DFT results

PBEsol predicts that BaCaAg<sub>2</sub>SeTeF<sub>2</sub> in Imm2, no. 44 has a calculated band gap of 1.0 eV.

r²SCAN+rVV10 predicts that P-3m1 HfS2(0001) on C2/m Lu2Si2O7(010) has a work of separation of 0.436 J/m², a shortest distance across of 2.80 Å and an interface dipole of -0.0287 eV.

r²SCAN+rVV10 predicts that C<sub>24</sub>H<sub>20</sub>N<sub>2</sub>O<sub>6</sub> in P-1, no. 2 has an elastic constant (C44) of 7.3 GPa, an elastic constant (C55) of 13.5 GPa, an elastic constant (C66) of 7.2 GPa, an elastic constant (C14) of 2.9 GPa, an elastic constant (C15) of -8.6 GPa and an elastic constant (C16) of -3.4 GPa.

HSE06+BSE gives C<sub>6</sub>H<sub>4</sub>F<sub>8</sub>N<sub>2</sub>O<sub>6</sub> in P-1, no. 2 (under uniaxial strain of -1.5% in the [100] direction) a binding energy of the lowest direct exciton of 5.311 eV and an energy of the lowest bright exciton of 3.857 eV.

PBEsol+DMFT gives La<sub>2</sub>Cu<sub>2</sub>O<sub>5</sub> in Pbam, no. 55 ((001) plane strained biaxially by +2.4%) a largest lasting moment of a d shell in the paramagnet of 0.781 μB and a largest instantaneous moment of a d shell of 0.921 μB.

r2SCAN gives La4Cu4O4Se3S in P4mm a rms displacement at 298 K (La, c) of 0.082 Å, a rms displacement at 298 K (La, perpendicular to c) of 0.072 Å, a rms displacement at 298 K (Cu, c) of 0.135 Å, a rms displacement at 298 K (Cu, perpendicular to c) of 0.149 Å, a rms displacement at 298 K (O, c) of 0.096 Å and a rms displacement at 298 K (O, perpendicular to c) of 0.078 Å.

r²SCAN+D3(BJ) gives a neutral C vacancy (site 5 of 7) in TiHf<sub>5</sub>NbC<sub>7</sub> in Cm, no. 8 (42-atom host supercell, chemical potentials taken from the elemental phases) (remark: doubtful: it includes the strain energy of another functional's geometry) a formation energy of 1.6 eV.

r2SCAN predicts that KC<sub>3</sub>ON<sub>4</sub>H in P2<sub>1</sub>/c, no. 14 has a formation energy of -0.5 eV/atom.

SevenNet-l3i5 (machine-learned potential) predicts that the (101) BaFe<sub>2</sub>Se<sub>4</sub> surface in I4/m, no. 87 (8.6 Å thick film) (remark: not the ground state) has a surface energy of 0.3 J/m2.

r²SCAN+U gives barium hexahydroxocuprate(II) in P2<sub>1</sub>/c, no. 14 a field gradient Vzz (Ba) of -5.44 ×10²¹ V/m², a field gradient's asymmetry (Ba) of 0.90, a quadrupole coupling size (Ba) of 31.0 MHz, a highest NQR line (Ba) of 17.5 MHz, a field gradient Vzz (Cu) of -10.4 ×10²¹ V/m² and a field gradient's asymmetry (Cu) of 0.05.

r2SCAN predicts that ZrW<sub>2</sub>Mn<sub>9</sub> in R-3m, no. 166 has a states at the Fermi level of 0.92 per eV per atom.

r2SCAN predicts that V<sub>4</sub>Ru<sub>5</sub>Ga in P4/mmm, no. 123 has a colour CIELAB (L*) of 82, a colour CIELAB (a*) of -1, a colour CIELAB (b*) of -2 and a colour CIELAB (C*) of 2.

r2SCAN gives BaZn<sub>2</sub>Al<sub>3</sub> in P6/mmm, no. 191 an electrons per atom (filled shells, Ba 5p) of 6.0, a band centre from the Fermi level (filled shells, Ba 5p) of -13.54 eV, an electrons per atom (filled shells, Zn 3d) of 9.9, a band centre from the Fermi level (filled shells, Zn 3d) of -7.87 eV, an electrons per atom (filled shells, Al 3p) of 2.8 and a band centre from the Fermi level (filled shells, Al 3p) of -3.19 eV.

r2SCAN predicts that HfCu<sub>2</sub>Zn<sub>3</sub> in P6/mmm, no. 191 has an electrons per atom (filled shells, Hf 5d) of 3.5, a band centre from the Fermi level (filled shells, Hf 5d) of -2.24 eV, an electrons per atom (filled shells, Cu 3d) of 9.7, a band centre from the Fermi level (filled shells, Cu 3d) of -3.69 eV, an electrons per atom (filled shells, Zn 3d) of 10 and a band centre from the Fermi level (filled shells, Zn 3d) of -7.71 eV.

r²SCAN+rVV10 with HSE06 band edges predicts that Al<sub>2</sub>O<sub>3</sub>(100) (C2/m) on top of La<sub>2</sub>Si<sub>2</sub>O<sub>7</sub>(001) (P2<sub>1</sub>/c) has a valence offset (film less substrate) of 0.33 eV and a conduction offset (film less substrate) of 0.02 eV.

r²SCAN shifted to the HSE06 gap predicts that MgCd(AsO<sub>4</sub>)F in C2/c, no. 15 has a refractive index at long wavelengths of 1.75, an electronic permittivity of 3.07, a refractive index at 589 nm of 1.78, a birefringence at long wavelengths of 0.029, a birefringence at 589 nm of 0.030 and a Abbe number of 46.

r2SCAN gives zinc monosulfide in P3m1, no. 156 a specific heat at 300 K of 0.465 J/(g K).

r2SCAN predicts that Sr<sub>2</sub>Bi<sub>3</sub>V<sub>3</sub>O<sub>14</sub> in P-1, no. 2 has an energy above hull of 3 meV/atom, a cohesive energy of 5.33 eV/atom, a density of 5.91 g/cm³ and a formation energy with spin-orbit coupling of -2.347 eV/atom.

vdW-DF-cx predicts that Cu<sub>2</sub>Si in P-62m, no. 189 has a density of states within about 0.2 eV of the Fermi level of 0.236 states/eV per atom.

PBE0 gives Ti on Hf's site next to a vacancy of Hf in HfO2 in Pca21 (remark: the host may rearrange around Ti_Hf–v_Hf(0); the host may rearrange around Ti_Hf–v_Hf(-1); Ti_Hf–v_Hf can rearrange into a lower defect) a transition level above valence band (0/-1) of 2.03 eV.

r2SCAN predicts that Ti5WRu4 in P4/mmm has a density of 9.333 g/cm³, a mean distance to the nearest neighbour of 2.662 Å, a lattice constant a of 3.072 Å, a lattice constant c of 15.60 Å and a mean distance from the Ti site to its 8 nearest neighbours of 2.675 Å.

r²SCAN+rVV10 gives LaYI<sub>5</sub> in P2<sub>1</sub>/m, no. 11 a sizes of spin moments (with spin-orbit coupling, La) of 0.18 μB and a sizes of spin moments (with spin-orbit coupling, Y) of 0.20 μB.

r²SCAN+SOC gives electrons in Sr5Te4Se in I4/mmm a Seebeck coefficient at 900 K (doping 1e+18 per cm³) of -625 μV/K, a Seebeck coefficient at 900 K (doping 1e+19 per cm³) of -427 μV/K, a Seebeck coefficient at 900 K (doping 1e+20 per cm³) of -235 μV/K and a Seebeck coefficient at 900 K (doping 1e+21 per cm³) of -81 μV/K.

r²SCAN+SOC predicts that Li<sub>4</sub>TlSbO<sub>6</sub> in C2, no. 5 has a valence spin splitting of 27 meV and a conduction spin splitting of 0.00 meV.